Computed values

SnPbGe2Si8 [P1] by DFT-LDA (remark: doubtful: it includes the strain energy of another functional's geometry) -> alloy formation enthalpy from the Cm parent compounds SnGeSi$_{4}$ and PbGeSi$_{4}$ 0.364 meV atom⁻¹